We ran r²SCAN+rVV10 on trigonal SrEuSiO4 (P-3m1, trigonal) and found that its conventional cell volume is 202.9 Å³, its number of atoms in the cell is 14 and its volume per atom is 14.49 Å³.
We ran PET-OMat-S+D3(BJ) (machine-learned potential) on monoclinic Al8P3As4Sb (Pm, monoclinic) and found that its conventional cell volume is 359.7 Å³, its number of formula units Z is 1 and its volume per atom is 22.48 Å³.
We ran MACE-MPA-0 (machine-learned potential) on CdZrO3 (R3c) and found that its conventional cell volume (hexagonal axes) is 405.7 Å³ and its number of formula units Z is 6.
When monoclinic C5H4 (C2/m, monoclinic) is calculated with r²SCAN+rVV10, the conventional cell volume (36 atoms) is 207.4 Å³.
We ran PBEsol on CaScAg2 (P4/mmm) and found that its conventional cell volume is 86.56 Å³ and its number of formula units Z is 1.
We ran MACE-MPA-0+D3(BJ) (machine-learned potential) on cinnabar (HgS) and found that its conventional cell volume (Z = 3) is 143.4 Å³.
We ran r2SCAN on monoclinic Li2CrMn3As3 (C2/m, monoclinic) and found that its conventional cell volume is 648.0 Å³ and its number of formula units Z is 4.
When Ta2Ti5WMo4 (I4/mmm) is calculated with EAM (force field), the conventional cell volume (24 atoms) is 401.5 Å³.
We ran PBEsol on monoclinic Pt4Rh2NiAl7 (C2/m, monoclinic) and found that its conventional cell volume (28 atoms) is 383.3 Å³ and its volume per atom is 13.69 Å³.
When cubic Zn2Gd (Fd-3m, cubic) is calculated with SevenNet-0 (machine-learned potential) (remark: not the ground state), the conventional cell volume (Z = 8) is 468.5 Å³ and the volume per atom is 19.52 Å³.
When orthorhombic GePb3 (Pmmn, orthorhombic) is calculated with r2SCAN, the conventional cell volume is 294.4 Å³ and the number of formula units Z is 2.
We ran SevenNet-0 (machine-learned potential) on tetragonal ordered PbZr0.5Ti0.5O3 (I4mm, tetragonal) and found that its conventional cell volume is 284.7 Å³ and its number of atoms in the cell is 20.
When orthorhombic SrTi2N3 (Immm, orthorhombic) is calculated with HSE03, the conventional cell volume is 148.5 Å³ and the number of atoms in the cell is 12.
We ran SevenNet-l3i5 (machine-learned potential) on rhombohedral TiNbC (R3m, rhombohedral) and found that its conventional cell volume (hexagonal axes, Z = 12) is 497.4 Å³ and its volume per atom is 13.82 Å³.
We ran optB88-vdW on cubic SnTe and found that its conventional cell volume (8 atoms) is 275.2 Å³ and its volume per atom is 34.41 Å³.
We ran HSE06 on ZnSnN2 (P-4m2) and found that its conventional cell volume is 53.72 Å³ and its number of atoms in the cell is 4.
When trigonal BaSr2Sn3O9 (P-3m1, trigonal) is calculated with PBE+D3(BJ), the conventional cell volume (Z = 1) is 212.6 Å³.
We ran PBEsol on orthorhombic Ti4Ru3Cu (Pmmm, orthorhombic) and found that its conventional cell volume (Z = 1) is 112.7 Å³ and its volume per atom is 14.09 Å³.
We ran r2SCAN on Ruddlesden–Popper La2Ag2Ti3O10 and found that its conventional cell volume is 424.3 Å³ and its number of atoms in the cell is 34.
We ran r2SCAN on LuNiSi3 (Cmmm) and found that its conventional cell volume is 312.4 Å³ and its number of atoms in the cell is 20.
We ran MACE-MPA-0 (machine-learned potential) on tetragonal CsMg4P3 (P4/mmm, tetragonal) and found that its conventional cell volume is 201.0 Å³ and its number of formula units Z is 1.
We ran r²SCAN+rVV10 on PSe (P21/c) and found that its conventional cell volume (32 atoms) is 843.5 Å³ and its volume per atom is 26.36 Å³.
When orthorhombic NbTi3Ge4 (Pmmm, orthorhombic) is calculated with PBE, the conventional cell volume is 132.5 Å³, the number of formula units Z is 1 and the volume per atom is 16.57 Å³.
We ran PBE+D3(BJ) on WReS2Te2 (P-6m2) and found that its conventional cell volume (6 atoms) is 119.6 Å³.
When GeBiSbSe4 (R3m) is calculated with rev-vdW-DF2, the conventional cell volume (hexagonal axes) is 558.1 Å³ and the number of formula units Z is 3.
When tetragonal Cu5Zn4Sn (P4/mmm, tetragonal) is calculated with r2SCAN, the conventional cell volume is 135.8 Å³ and the number of formula units Z is 1.
We ran r²SCAN+rVV10 on Fe3As2 (P-6m2) and found that its conventional cell volume is 70.30 Å³ and its number of atoms in the cell is 5.
When monoclinic Ca3RuCu2 (P21/m, monoclinic) is calculated with r2SCAN, the conventional cell volume is 596.9 Å³, the number of atoms in the cell is 24 and the volume per atom is 24.87 Å³.
When rhombohedral ordered Cd0.5Mg0.5O (R-3m, rhombohedral) is calculated with r2SCAN, the conventional cell volume (hexagonal axes) is 134.1 Å³ and the number of atoms in the cell is 12.
When monoclinic Ti3Ni2AgAl15 (Cm, monoclinic) is calculated with MACE-MPA-0 (machine-learned potential), the conventional cell volume is 660.9 Å³ and the number of atoms in the cell is 42.
When Au3VS3Se (R3m) is calculated with r2SCAN, the conventional cell volume (hexagonal axes, Z = 3) is 608.7 Å³.
We ran HSE06 on La4Zn4As3P (Imm2) and found that its conventional cell volume is 529.5 Å³ and its number of formula units Z is 2.